{"formula": "defect chalcopyrite CdIn₂Te₄", "xc": "r2SCAN", "unit cell volume (14 atoms) [Å³]": 508.9}
{"formula": "AsIn₆P₃Sb₂", "sg": "P3m1, no. 156", "xc": "r2SCAN+D3(BJ)-ATM+SOC", "unit cell volume [Å³]": 346.1, "number of formula units Z": 1}
{"formula": "U3TiSb5", "sg": "P63/mcm", "xc": "PBEsol", "unit cell volume [Å³]": 421.7, "number of formula units Z": 2}
{"formula": "Sc3SnB4", "sg": "Pmmm", "xc": "PBE", "unit cell volume [Å³]": 102.6, "number of formula units Z": 1}
{"formula": "Au₂CdSe₄Sn", "sg": "I4̄2m, no. 121", "xc": "r2SCAN+rVV10", "unit cell volume (16 atoms) [Å³]": 434.9, "volume per atom [Å³]": 27.18}
{"formula": "Cu6AuIn", "sg": "P-6m2", "xc": "r2SCAN", "unit cell volume [Å³]": 107.2, "number of atoms in the cell": 8}
{"formula": "ordered ZnTe₀.₂₅Se₀.₇₅", "sg": "R3m, no. 160", "xc": "r2SCAN", "unit cell volume (hexagonal axes, 24 atoms) [Å³]": 579.6, "volume per atom [Å³]": 24.15}
{"formula": "HO₃Zr₂", "sg": "Pn3̄m, no. 224", "xc": "MACE-MPA-0 (machine-learned potential)", "unit cell volume (Z = 2) [Å³]": 132.5, "volume per atom [Å³]": 11.04}
{"formula": "ordered Hg₀.₆Zn₀.₄Te", "sg": "Imm2, no. 44", "xc": "PBEsol", "unit cell volume (20 atoms) [Å³]": 633.3, "volume per atom [Å³]": 31.67}
{"formula": "cubic perovskite BaO₃Ti", "xc": "AM05", "unit cell volume (5 atoms) [Å³]": 63.34}
{"formula": "CdCsLuTe₃", "sg": "Cmcm, no. 63", "xc": "HSEsol", "unit cell volume [Å³]": 864.5, "number of atoms in the cell": 24}
{"formula": "AsSc₃Se", "sg": "P2₁/m, no. 11", "xc": "r2SCAN", "unit cell volume (Z = 2) [Å³]": 218.0}